r2SCAN+rVV10 predicts that CeTeCl (P4/nmm, no. 129) has a net magnetic moment of 0.00 μB per atom.
optPBE-vdW predicts that CsCl-type RhAl ((111) plane strained biaxially by -2%) has a lowest optical phonon at the zone centre (negative if imaginary) of 249.1 cm⁻¹.
r²SCAN gives LiRaYS3 (Cmcm, no. 63) (at a temperature of 300 K) a median free path (heat carriers) of 17 nm, a median speed (heat carriers) of 2.3 km/s and a median lifetime (heat carriers) of 12 ps.
r²SCAN gives MgPt2Al5 (Immm, no. 71) a width of hyperbolic range of 0.00 eV and a mean interband ε2 from 800 to 2500 nm of 35.
r2SCAN+rVV10 gives VSbS4 (C2/m, no. 12) a sizes of spin moments (with spin-orbit coupling, V) of 1.48 μB.
r2SCAN+rVV10 gives Sn(NH2)2F2 (C2/m, no. 12) a calculated least direct gap with spin-orbit coupling of 3.82 eV.
r2SCAN+rVV10 with dielectric-dependent hybrid r2SCAN band edges gives ZnSe(100) [F-43m]/InGaAs2(001) [P-4m2] [zincblende (100)], lattice match 3 (remark: not checked against measurements) a valence offset (film less substrate) of -0.79 eV and a conduction offset (film less substrate) of 1.37 eV.
r²SCAN gives the (100) surface of KNb3O8 (Cmcm) (ending in KNb3O8 over KNb3O8) a surface energy of 0.80 J/m².
r2SCAN+rVV10 predicts that SrMg2Bi2 (P-3m1, no. 164) (at a temperature of 600 K) has a lattice thermal conductivity of 2.6 W/(m K), an isotopically pure lattice thermal conductivity of 2.6 W/(m K), a lattice thermal conductivity in 100 nm grains of 1.9 W/(m K), a lattice thermal diffusivity of 2.0 mm²/s, an isochoric heat capacity of 1.30 MJ/(m³ K) and a heat capacity weighted anharmonic linewidth percent of frequency of 2.4.
r²SCAN gives KReF5 (C2/c) a net magnetic moment of 0.00 μB per atom.
r²SCAN predicts that RuIrGa2 (Fm-3m, no. 225) has a states at Fermi level with spin-orbit coupling of 0.26 per eV per atom.
r²SCAN predicts that Ti2Ge (I4/mcm, no. 140) has a shear modulus of 99.8 GPa, a Young's modulus of 242 GPa, a Poisson ratio of 0.21, a density of 5.77 g/cm³, a hydrostatic bulk modulus of 139 GPa and a universal anisotropy index of 0.14.
r²SCAN gives LiCeIrH6 (F-43m) a nearest neighbours (Ir–H) of 1.70 Å, a nearest neighbours (Ce–H) of 2.55 Å and a nearest neighbours (Li–H) of 2.55 Å.
r²SCAN gives GaSiO3 (P-31m, no. 162) a rms displacement at 298 K (Ga, c) of 0.058 Å, a rms displacement at 298 K (Ga, perpendicular to c) of 0.064 Å, a rms displacement at 298 K (Si, c) of 0.067 Å, a rms displacement at 298 K (Si, perpendicular to c) of 0.051 Å, a rms displacement at 298 K (O, c) of 0.074 Å and a rms displacement at 298 K (O, perpendicular to c) of 0.061 Å.
r2SCAN+rVV10 gives Ba4SbAs2 (I-42d, no. 122) a volume of 36.8 Å³ per atom.
r2SCAN+rVV10 gives glassy Zr0.61Si0.29Y0.1O1.95 (remark: a learned potential made the glass) an electronic dielectric constant of 3.81 and a static dielectric constant of 15.6.